| Crystal | Symmetry | Case | Theory | Result |
|---|---|---|---|---|
| BiRbP2S6 | P21 | - | r2SCAN+rVV10 | Rb 4p electron count per atom (filled states) 6.0; occupied Rb 4p band center relative to the valence band maximum -9.55 eV; Bi 6s electron count per atom (filled states) 2.0; occupied Bi 6s band center relative to the valence band maximum -9.84 eV; Bi 6p electron count per atom (filled states) 2.1; P 3p electron count per atom (filled states) 2.9 |
| LiRbBr2 | Cmcm | free holes | HSE06+SOC | peak τ-scaled power factor σS²/τ at room temperature 19 ×10¹⁰ W/(m K² s); peak τ-scaled power factor σS²/τ at 600 K 30 ×10¹⁰ W/(m K² s); peak τ-scaled power factor σS²/τ at 900 K 34 ×10¹⁰ W/(m K² s) |
| Sr2Ca2SbBiO | I4mm | uniaxial strain ∥ [001]: +2% | BLYP | average volume per atom 30.2 Å³ per atom |
| L-SbOF | - | - | GW (G₀W₀@r2SCAN) | calculated min. direct gap 5.60 eV; renormalisation factor Z at the valence-band maximum 0.80; spectral weight of the quasiparticle peak at the CBM 0.83; calculated fundamental gap including spin–orbit effects 5.19 eV; calculated Eg^dir (with SOC) 5.58 eV |